compound	space group	system	functional	result
ZnCu$_{2}$SiSe$_{4}$	Pmn2$_{1}$	Cu 2p3/2 level	DFT-HSE06	electron binding energy with the valence band edge E$_{v}$ taken as zero 929.75 eV
TiMg$_{2}$O$_{4}$	P4$_{1}$22	Ti 2p3/2 level	DFT-HSE06	electron binding energy with the valence band edge E$_{v}$ taken as zero 455.16 eV
Bi$_{2}$Si$_{3}$O$_{9}$	P6$_{3}$/m	O 1s level	DFT-HSE06	electron binding energy with the valence band edge E$_{v}$ taken as zero 527.90 eV
Hf2Pd2AlSb	I-42d	Hf 4f core level, reference: hafnium, in space group 194	DFT-r2SCAN	electron binding energy with the valence band edge E$_{v}$ taken as zero 14.94 eV; core-level shift 0.74 eV; initial-state CLS 0.55 eV; screening contribution to ΔE$_{B}$ 0.19 eV
3R-MoSe$_{2}$	-	Mo 3d5/2 level	DFT-HSE06	electron binding energy with the valence band edge E$_{v}$ taken as zero 227.03 eV
SeO2	P42/mbc	Se 3d core level, reference: 2H-NbSe2, in space group 194	DFT-r2SCAN	electron binding energy with the valence band edge E$_{v}$ taken as zero 56.78 eV; core-level shift 3.68 eV; initial-state CLS 2.05 eV; screening contribution to ΔE$_{B}$ 1.63 eV